First-principles data

[HSE] B0.933In0.067P (space group P6_3mc), random mixed crystal: bandgap calculated with spin–orbit coupling (SOC) = 1.72 eV, calculated bowing parameter b of the energy gap = 1.33 eV
[r²SCAN] Np2Ni2In (space group P4/mbm): bandgap calculated with spin–orbit coupling (SOC) = 0.00 eV
[r²SCAN] La4CoPt3 (space group Pmm2): bandgap calculated with spin–orbit coupling (SOC) = 0.00 eV
[r²SCAN] Ti3Rh4Au (space group P4/mmm): bandgap calculated with spin–orbit coupling (SOC) = 0.00 eV
[HSE] RaMgSi (space group P4/nmm): bandgap calculated with spin–orbit coupling (SOC) = 0.00 eV
[r²SCAN] Ta4WRu3 (space group I4/mmm): bandgap calculated with spin–orbit coupling (SOC) = 0.00 eV
[HSE] Pt5GaSb (space group P4/mmm): bandgap calculated with spin–orbit coupling (SOC) = 0.00 eV
[r2SCAN+rVV10] CaZrSb (space group P4/nmm): bandgap calculated with spin–orbit coupling (SOC) = 0.00 eV
[HSE] La4Pb3 (space group I-43d): bandgap calculated with spin–orbit coupling (SOC) = 0.00 eV
[r²SCAN] TlPuO (space group P4/nmm): bandgap calculated with spin–orbit coupling (SOC) = 0.00 eV
[r²SCAN] Mn2PdAu3 (space group Cmmm): bandgap calculated with spin–orbit coupling (SOC) = 0.00 eV
[r²SCAN] Zr5Ni2Sb (space group I4/mcm): bandgap calculated with spin–orbit coupling (SOC) = 0.00 eV
[r²SCAN] Ba2MgPt2Sn3 (space group Cm): bandgap calculated with spin–orbit coupling (SOC) = 0.00 eV
[r2SCAN's bands with HSE06's correction to the gap (with spin-orbit coupling)] ZrNF (space group P2_1/c), temperature: 600, carriers: holes, doping: 19: bandgap calculated with spin–orbit coupling (SOC) = 3.29 eV
[r2SCAN+U] K2FeTeO6 (space group R-3m): bandgap calculated with spin–orbit coupling (SOC) = 0.00 eV
[r2SCAN+rVV10] Cs2U2Te5 (space group Cmce): bandgap calculated with spin–orbit coupling (SOC) = 0.00 eV